Computed values

LDA run on HfW2MoN4 (Pm, #6) finished: unit cell volume = 162.7 Å³, number of atoms in the cell = 16
r²SCAN+rVV10 run on Th(PO2F2)(PO4) (P2_1/c, #14) finished: conventional cell volume (44 atoms) = 610.3 Å³
r2SCAN run on Cd2P2O7 (cadmium diphosphate) (C2/m, #12) finished: unit-cell volume (Z = 2) = 274.6 Å³, volume per atom = 12.48 Å³
HSE06 run on CuTaO3 (C2/m) finished: cell volume V = 565.2 Å³, number of atoms in the cell = 40, volume per atom = 14.13 Å³